formula  symmetry  system  measured  theory  remark  result
NiCoNb4  P4/mcc  -  -  DFT-r2SCAN  -  E_above_hull 0.0 meV/atom; crystal binding energy relative to isolated atoms 5.98 eV per atom; electronic DOS g(EF) 1.03 per eV per atom; bare Sommerfeld coefficient 14.64 mJ/(mol K²); theoretical density 8.73 g/cm3
MnMg16Sr7P16  Cm  element: Mn  -  a learned potential, harmonic, on a structure that the potential relaxed and DFT didn't  -  MLIP ratio of the top to the bottom of the first phonon gap (1 if gapless) 1; ZPE (MLIP) 41.3 meV/atom; vibrational entropy at 298 K from a machine-learning potential 1080 J/(mol K); MLIP-predicted mean manganese phonon frequency 82 cm-1; rms displacement of Mn along one axis at 298 K from a machine-learned potential 0.167 Å
La2MgNi2  P4/mbm  -  -  DFT-r2SCAN  -  heat capacity at constant volume (50 K) 65.5 J/(mol K); heat capacity at constant volume (100 K) 101.5 J/(mol K); heat capacity at constant volume (200 K) 118.0 J/(mol K); heat capacity at constant volume (298 K) 121.5 J/(mol K); heat capacity at constant volume (600 K) 124.0 J/(mol K); heat capacity at constant volume (1000 K) 124.5 J/(mol K)
ZnRuBa2O6  Fm-3m  -  -  PBEsol+DMFT  not the ground state  Sommerfeld constant 47.42 mJ/(mol K²)
CuPtHfMg  F-43m  -  -  DFT-r2SCAN  -  E_above_hull 33 meV/atom; crystal binding energy relative to isolated atoms 5.06 eV per atom; electronic DOS g(EF) 0.52 per eV per atom; bare Sommerfeld coefficient 4.84 mJ/(mol K²); theoretical density 11.69 g/cm3; energy of formation including the spin-orbit interaction -0.639 eV per atom
In19.4Ga7.5Sn7.1Zn5.6O60.3 glass  -  -  -  r²SCAN+rVV10  a learned potential made the glass  vibrational entropy at 300 K 2.60 k_B per atom; ZPVE 63.3 meV/atom
SbAsTe3  Pnma  -  -  r²SCAN+rVV10  -  S_vib(50 K) 46.0 J/(mol K); S_vib(100 K) 106.5 J/(mol K); S_vib(200 K) 184.5 J/(mol K); S_vib(298 K) 232.5 J/(mol K); S_vib(600 K) 319.0 J/(mol K); S_vib(1000 K) 382.5 J/(mol K)
Ni3Sn2  Pnma  -  Ni3Sn2 (NiAs type, P63/mmc): formation enthalpy = -46.05 kcal/mol (298 K)  DFT-r2SCAN  -  E_above_hull 0.0 meV/atom; crystal binding energy relative to isolated atoms 4.31 eV per atom; electronic DOS g(EF) 0.58 per eV per atom; bare Sommerfeld coefficient 6.90 mJ/(mol K²); theoretical density 9.25 g/cm3; energy of formation including the spin-orbit interaction -0.213 eV per atom
TaPd3  Pmmn  -  -  PBEsol+DMFT  -  Sommerfeld constant 4.452 mJ/(mol K²)
CaPtZnGa2  Imm2  -  -  DFT-r2SCAN  -  E_above_hull 44 meV/atom; crystal binding energy relative to isolated atoms 3.65 eV per atom; electronic DOS g(EF) 0.44 per eV per atom; bare Sommerfeld coefficient 5.15 mJ/(mol K²); theoretical density 7.68 g/cm3; energy of formation including the spin-orbit interaction -0.648 eV per atom
In3Nb13  Amm2  -  -  DFT-r2SCAN  -  E_above_hull 53 meV/atom; crystal binding energy relative to isolated atoms 5.69 eV per atom; electronic DOS g(EF) 0.91 per eV per atom; bare Sommerfeld coefficient 34.4 mJ/(mol K²); theoretical density 8.62 g/cm3
LuVGe  I4/mmm  double counting: fixed, bands: r2scan, kelvin: 600  -  r²SCAN+DMFT at 600 K with a fixed double counting  -  magnetic-ion share of the DMFT DOS at the gap edge where that share is smaller (0 if gapless or if a wide band sets the gap) 0.00 %; electronic heat capacity coefficient by DMFT 9.6 mJ/(mol K²)
TaCu2Se4  P-42m  -  -  r²SCAN+rVV10  -  E_above_hull 89 meV/atom; crystal binding energy relative to isolated atoms 4.40 eV per atom; electronic DOS g(EF) 0.60 per eV per atom; bare Sommerfeld coefficient 9.87 mJ/(mol K²); theoretical density 6.15 g/cm3; energy of formation including the spin-orbit interaction -0.488 eV per atom
Mo6CaSe4S4  P1  -  -  DFT-r2SCAN  -  E_above_hull 0.0 meV/atom; crystal binding energy relative to isolated atoms 4.79 eV per atom; electronic DOS g(EF) 0.28 per eV per atom; bare Sommerfeld coefficient 9.9 mJ/(mol K²); theoretical density 5.85 g/cm3
Be23Ti6  Fm-3m  -  -  DFT-r2SCAN  -  E_above_hull 7 meV/atom; crystal binding energy relative to isolated atoms 4.21 eV per atom; electronic DOS g(EF) 0.29 per eV per atom; bare Sommerfeld coefficient 20.0 mJ/(mol K²); theoretical density 2.90 g/cm3
PdNi2Mo  Pmmm  -  -  DFT-r2SCAN  -  E_above_hull 89 meV/atom; crystal binding energy relative to isolated atoms 4.73 eV per atom; electronic DOS g(EF) 0.84 per eV per atom; bare Sommerfeld coefficient 7.92 mJ/(mol K²); theoretical density 10.39 g/cm3
ZrNiLa2S5  Cmc2_1  -  -  DFT-r2SCAN  -  E_above_hull 38 meV/atom; crystal binding energy relative to isolated atoms 5.67 eV per atom; electronic DOS g(EF) 0.06 per eV per atom; bare Sommerfeld coefficient 1.17 mJ/(mol K²); theoretical density 5.21 g/cm3
Fe6CoW  Fmmm  -  -  PBEsol+DMFT  -  Sommerfeld constant 55.256 mJ/(mol K²)
PdSc2Sb2  R3m  -  -  PET-MAD, by thermodynamic integration  -  Tm (universal MLIP) 1696 K; heat of fusion by a universal potential 144.5 kJ/mol; solid-to-liquid volume change predicted by a foundation-model potential 1.5 %
AlCo6  R-3  -  -  PBEsol+DMFT  -  Sommerfeld constant 231.28 mJ/(mol K²)
Pt8LaSrB2  P6/mmm  -  -  DFT-r2SCAN  -  E_above_hull 0.0 meV/atom; crystal binding energy relative to isolated atoms 6.12 eV per atom; electronic DOS g(EF) 0.28 per eV per atom; bare Sommerfeld coefficient 7.9 mJ/(mol K²); theoretical density 15.03 g/cm3; energy of formation including the spin-orbit interaction -0.788 eV per atom
Cr6W5Ti  Immm  -  -  DFT-r2SCAN  -  E_above_hull 147 meV/atom; crystal binding energy relative to isolated atoms 5.35 eV per atom; electronic DOS g(EF) 0.40 per eV per atom; bare Sommerfeld coefficient 11.2 mJ/(mol K²); theoretical density 12.96 g/cm3; energy of formation including the spin-orbit interaction 0.113 eV per atom
GaAgCu  P4/nmm  -  -  DFT-r2SCAN  -  E_above_hull 68 meV/atom; crystal binding energy relative to isolated atoms 3.21 eV per atom; electronic DOS g(EF) 0.23 per eV per atom; bare Sommerfeld coefficient 1.65 mJ/(mol K²); theoretical density 9.09 g/cm3
Ti4Mn3Ru  Pmmm  -1.6% biaxial strain in the (001) plane  -  PBEsol+DMFT  -  Sommerfeld constant 21.896 mJ/(mol K²)